DFT results

[HSE06 + SOC] AgCaFSe (P4/nmm), electrons in the conduction band: maximum power factor per unit relaxation time (PF/τ) at room temperature = 2.2 ×10¹⁰ W/(m K² s), maximum power factor per unit relaxation time (PF/τ) at 600 K = 5.9 ×10¹⁰ W/(m K² s), maximum power factor per unit relaxation time (PF/τ) at 900 K = 10 ×10¹⁰ W/(m K² s)
[r²SCAN] In₁₂Ir₆Sr (R-3m): real part of the relative permittivity at 633 nm = 0.33, imaginary permittivity ε″ at 633 nm = 18
[r2SCAN+rVV10 shifted to the HSE06 gap] HgSe₂Zn (Pna2₁): static index of refraction (electronic only) = 2.78, high-frequency dielectric constant ε∞ = 7.74, n(589 nm) = 2.91, birefringence Δn at long wavelengths = 0.044, 589 nm birefringence = 0.081, direct absorption onset at α = 1 μm⁻¹ = 1.12 eV
[r²SCAN] C₃Hf₂NTi₂ (R-3m), neutral Ti vacancy defect, 32-site supercell: average outward displacement of the defect's nearest neighbors = 0.106 Å, maximum displacement of a host atom from its unrelaxed position = 0.140 Å
[r²SCAN] Co₂InSm (Pmma): bulk modulus (K) = 89 GPa
[r2SCAN+U] F₄Mn₃O₂ (P2₁/c): normalized volume derivative of the magnetic moment, (V/M)(dM/dV) = 0.11
[r2SCAN with HSE06's shift] amorphous 62.6Al₂O₃-22.8TiO₂-14.6HfO₂ (mol%) (remark: a learned potential made the glass): calculated optical band gap Eg from the Tauc plot = 4.415 eV, n at 633 nm = 1.846
[HSE] F₁₄Fe₃Na₅ (P2₁/c): calculated minimum direct band gap = 4.67 eV
[r2SCAN + SOC] CuK₂NbSe₄ (Fddd), mobile holes (h⁺): thermoelectric power at 900 K and a carrier density of 1e+18 cm⁻³ = 782 uV/K, thermoelectric power at 900 K and a carrier density of 1e+19 cm⁻³ = 584 uV/K, thermoelectric power at 900 K and a carrier density of 1e+20 cm⁻³ = 386 uV/K, thermoelectric power at 900 K and a carrier density of 1e+21 cm⁻³ = 192 uV/K
[r²SCAN] Ti4ON3 (Pm-3m): unscreened plasma frequency = 7.50 eV, rms Fermi velocity ⟨v_F²⟩^(1/2) = 6.56 ×10⁵ m/s, interconnect figure of merit ρλ = 5.83 ×10⁻¹⁶ Ω m²
[r2SCAN with HSE06 band edges] Li3BS3 (Pnma), P on S's site, site 4c at 0.3 0.25 0.16: unpaired electron count at charge +2 = 1, unpaired electron count at charge +1 = 0.00, unpaired electron count at charge 0 = 1, unpaired electron count at charge -1 = 0.00
[r2SCAN+U] NiFe10O16 (C2221): E_f = -1.66 eV per atom